SevenNet-l3i5 (machine-learned potential) gives tetragonal TaCo$_2$B$_2$ in I4/mmm (-2.25% biaxial strain in the (110) plane) an E$_{strain}$ of 16.25 meV atom⁻¹ and a half-trace of the in-plane stress tensor (compression negative) of -12.12 GPa.

DFT-r2SCAN predicts that trigonal KNaTiF$_6$ in P312 (+3% biaxial strain in the (10-10) plane) has an E$_{strain}$ of 3.109 meV atom⁻¹ and a half-trace of the in-plane stress tensor (compression negative) of 0.989 GPa.

MEAM (force field) gives cubic AlN (aluminium nitride) in Fm$\bar{3}$m (+0.5% biaxial strain in the (001) plane) an E$_{strain}$ of 0.684 meV atom⁻¹ and a half-trace of the in-plane stress tensor (compression negative) of 2.524 GPa.

EAM (force field) gives tetragonal CoNi$_2$Pd in P4/mmm (-2% biaxial strain in the (001) plane) an E$_{strain}$ of 4.761 meV atom⁻¹ and a half-trace of the in-plane stress tensor (compression negative) of -3.380 GPa.

DFT (LDA) gives beta-trisilicon tetranitride (-1.5% uniaxial strain along [11-20]) an E$_{strain}$ of 2.261 meV atom⁻¹ and a uniaxial stress σ (positive in tension) of -4.662 GPa.

MACE-MPA-0 (machine-learned potential) gives ordered Hf$_{0.5}$Zr$_{0.5}$O$_2$ in I4$_1$/a (+1% biaxial strain in the (001) plane) an E$_{strain}$ of 3.821 meV atom⁻¹ and a half-trace of the in-plane stress tensor (compression negative) of 5.234 GPa.

PET-OMAD-S (machine-learned potential) predicts that tetragonal PdNiGe in P4/nmm (-0.75% biaxial strain in the (110) plane) has an E$_{strain}$ of 1.517 meV atom⁻¹ and a half-trace of the in-plane stress tensor (compression negative) of -2.438 GPa.

rigid-ion Morse (force field) gives akimotoite (magnesium metasilicate) (-4.5% uniaxial strain along [1-100]) an E$_{strain}$ of 15.66 meV atom⁻¹ and a uniaxial stress σ (positive in tension) of -12.89 GPa.

PET-OMAD-S (machine-learned potential) gives trigonal Ag$_3$PO$_4$ (silver(I) phosphate) in P$\bar{3}$m1 (+1% uniaxial strain along [11-20], other dimensions held) an E$_{strain}$ of 0.583 meV atom⁻¹ and a uniaxial stress σ (positive in tension) of 1.358 GPa.

DFT (LDA) gives tetragonal K$_2$Li$_2$SeTe in P4mm (+2.4% uniaxial strain along [110]) an E$_{strain}$ of 1.961 meV atom⁻¹ and a uniaxial stress σ (positive in tension) of 1.027 GPa.

PET-MAD-S 1.6 (machine-learned potential) gives orthorhombic NbGe in Immm (+1.5% uniaxial strain along [100]) an E$_{strain}$ of 1.051 meV atom⁻¹ and a uniaxial stress σ (positive in tension) of 1.276 GPa.

DFT-r2SCAN gives monoclinic ordered Mg$_{0.75}$Zn$_{0.25}$O in C2/m (-1.6% biaxial strain in the (010) plane) an E$_{strain}$ of 6.292 meV atom⁻¹ and a half-trace of the in-plane stress tensor (compression negative) of -6.643 GPa.